TlRhVCl6 (P312)
functional: r²SCAN+U+rVV10
unit cell volume: 237.3 Å³
number of formula units Z: 1

Ga3Zn4La (P4/mmm)
functional: r²SCAN+rVV10
unit-cell volume (Z = 1): 146.1 Å³

In3Pt2 (P-3m1)
functional: PET-OMAD-S (machine-learned potential)
conventional cell volume: 99.17 Å³
number of atoms in the cell: 5

Mn3Cu2Ag3 (Immm)
functional: PET-OMat-S (machine-learned potential)
unit cell volume (Z = 2): 243.8 Å³

TaYC2 (R-3m)
functional: LDA
unit cell volume (hexagonal axes): 150.4 Å³
number of atoms in the cell: 12
volume per atom: 12.53 Å³

ScAsO3 (R3m)
functional: LDA
unit-cell volume (hexagonal axes): 207.5 Å³
number of atoms in the cell: 15

FeTb2Ge3 (Pnma)
functional: PBE
unit-cell volume: 470.4 Å³
number of atoms in the cell: 24
volume per atom: 19.60 Å³

Ru3Ti (I4/mmm)
functional: PBEsol
volume of the conventional unit cell: 110.6 Å³
number of formula units Z: 2
volume per atom: 13.82 Å³

Au2InSb2 (I4/mmm)
functional: PBE
volume of the unit cell: 266.8 Å³
number of formula units Z: 2
volume per atom: 26.68 Å³

WBi2O6 (C2/m)
functional: r²SCAN+rVV10
unit-cell volume (Z = 4): 491.8 Å³

cassiterite (SnO2)
functional: PBEsol
volume of the conventional unit cell: 76.50 Å³
number of atoms in the cell: 6

Ta3CN2 (R32)
functional: PBEsol
unit cell volume (hexagonal axes, Z = 3): 195.2 Å³

KTaO3 (Pm-3m)
functional: LDA
cell volume V: 61.75 Å³
number of atoms in the cell: 5

In2Li2GeSe6 (Cc)
functional: optB86b-vdW
unit cell volume: 1140 Å³
number of atoms in the cell: 44

cubic perovskite ScLaO3 (Pm-3m)
functional: PBE
unit cell volume: 67.63 Å³
number of formula units Z: 1

InAlMgGeO6 (R3)
functional: HSE06
unit cell volume (hexagonal axes, 30 atoms): 302.3 Å³
volume per atom: 10.08 Å³